- trigonal Mo1 V5 (#164), +2.4% (0001) biaxial strain, out-of-plane dimension fixed: DFT-r2SCAN (remark: without LO-TO splitting) top optical phonon 266 cm⁻¹
- tetragonal Mg1 Sb1 Sr1 (#139): PET-OMat-S (machine-learned potential) (remark: without LO-TO splitting) top optical phonon 214 cm⁻¹
- rhombohedral Mo1 Nb1 P3 V1 (#146), -1.6% biaxial strain parallel to (0001): DFT-r2SCAN (remark: without LO-TO splitting) top optical phonon 418 cm⁻¹
- triclinic Bi1 Br3 Cl3 Li2 Rb1 (#1), -1% biaxial strain parallel to (100): DFT-PBEsol (remark: without LO-TO splitting) top optical phonon 287 cm⁻¹
- 2H-YCuO2: DFT-PBEsol (remark: without LO-TO splitting) top optical phonon 730 cm⁻¹
- trigonal F1 Na2 O2 Rh1 (#164): r2SCAN+D3(BJ) (remark: without LO-TO splitting) top optical phonon 535 cm⁻¹
- cubic F6 He2 Sr1 Ti1 (#225), in the unit cell of CaHe2TiF6: DFT-PBEsol (remark: without LO-TO splitting) top optical phonon 718 cm⁻¹
- trigonal Ga3 P1 Sb2 (#156): PET-OMat-S (machine-learned potential) (remark: without LO-TO splitting) top optical phonon 324 cm⁻¹